HfO2: the (−111) surface of monoclinic HfO2 with 3 O and 2 H added, structure 0c3a89 was studied in r2SCAN meta-GGA, where its E$_{rel}$ (start = 0) equals -0.93 eV.